Calculated properties

Crystal & Space group & System & Functional & Remark & Result & lab value \\
\hline
cubic ZnSe(110)/rhombohedral GaF₃(10-14) junction & - & - & r2SCAN+rVV10 & - & work of separation 0.66 J m-2; minimum distance across the interface d_min 2.04 Å; interface dipole Δ -1.90 eV & - \\
ZrFePd4 & F-43m & - & LDA & - & magnetic moment per atom 0.54 μB per atom & - \\
β-As2Te3 & R-3m & Te on As's site & a hydrogen-like model (on r2SCAN+rVV10's band mass) & a hydrogen-like estimate & DD-RSH-CAM donor ionization energy 0.00 eV; distance of the deepest charge transition level from the closer band edge, calculated with DD-RSH-CAM 0.00 eV & - \\
tetragonal spinel Cu₂GeO₄ & - & - & r2SCAN+U & - & mass density 5.88 g cm⁻³ & - \\
BiB₂O₄(OH) & P3₁, #144 & - & HSE06 & - & ε_∞ 3.77; refr. index 1.94; optical birefringence 0.000; sub-bandgap reflectance 0.103; electronic polarizability volume 9.89 Å³ per formula unit & - \\
Mg₃N₂ & R-3c, #167 & - & LDA & - & calculated lowest direct band-gap energy E_dir 1.485 eV & Mg3N2 (anti-bixbyite, Ia-3): band gap = 2.8 eV \\
zircon-type LuVO₄(100) surface & - & O termination above LuVO₂, from the bulk band edges & r2SCAN & - & surface electron affinity χ 4.77 eV & - \\
Na₃AcBi₂Te₆ & C2/m, #12 & - & r2SCAN+rVV10 & - & electric field gradient (EFG) V_zz at bismuth nuclei -1.84 ×10²¹ V/m²; η_Q(Bi) 0.54; absolute value of the nuclear quadrupole coupling constant of bismuth 18.8 MHz; highest pure quadrupole resonance frequency of bismuth 3.06 MHz; electric field gradient (EFG) V_zz at actinium nuclei 4.14 ×10²¹ V/m²; η_Q(Ac) 0.27 & - \\